famatinite Cu3SbS4 [I-42m], dilute F solute on S's site; DFT (r2SCAN); heat of solution at saturation 1.00 eV; change of volume -8.9 Å³ per solute atom
InNi2La2 [Pbam, No. 55], isolated Hf solute atom; DFT (r2SCAN) (remark: it replaces La); heat of solution at saturation 1.11 eV; change of volume -15.0 Å³ per solute atom
ZrPdCuSi2 [I-4m2], dilute P solute; DFT (r2SCAN) (remark: it replaces Si); heat of solution at saturation 0.75 eV; change of volume -1.4 Å³ per solute atom
Zr5Te4 [I4/m, No. 87], isolated Mn solute atom; DFT (r2SCAN) (remark: it replaces Zr); heat of solution at saturation 0.92 eV; change of volume -5.4 Å³ per solute atom; solute moment 4.0 μB
L10 PdMn [P4/mmm, No. 123], isolated V solute atom; DFT (r2SCAN) (remark: it replaces Mn); heat of solution at saturation -0.18 eV; change of volume 0.2 Å³ per solute atom; solute moment 2.5 μB
SrPtGe [P213], dilute Ga solute; DFT (r2SCAN) (remark: it replaces Ge); heat of solution at saturation 0.01 eV; change of volume 2.4 Å³ per solute atom
Mo3Pd2N [P4132], dilute Si solute; DFT (r2SCAN) (remark: it replaces Pd); heat of solution at saturation 0.35 eV; change of volume -1.3 Å³ per solute atom
beta-brass (ZnCu) [Pm-3m, No. 221], isolated Sn solute atom; DFT (r2SCAN) (remark: it replaces Zn); heat of solution at saturation 0.72 eV; change of volume 9.5 Å³ per solute atom
Sc2Rh5ZnB2 [P4/mbm], dilute Nb solute; DFT (r2SCAN) (remark: it replaces Sc); heat of solution at saturation -0.13 eV; change of volume -0.9 Å³ per solute atom
HfNi4P2 [P42/mnm], dilute Al solute; DFT (r2SCAN) (remark: it replaces Ni); heat of solution at saturation 0.71 eV; change of volume 4.2 Å³ per solute atom
tetragonal Fe2B, isolated Co solute atom; DFT (r2SCAN) (remark: it replaces Fe); heat of solution at saturation 0.11 eV; change of volume -1.2 Å³ per solute atom; solute moment 1.6 μB
C40 TaGe2, isolated V solute atom; DFT (r2SCAN) (remark: it replaces Ta); heat of solution at saturation 0.40 eV; change of volume -3.7 Å³ per solute atom; solute moment 0.8 μB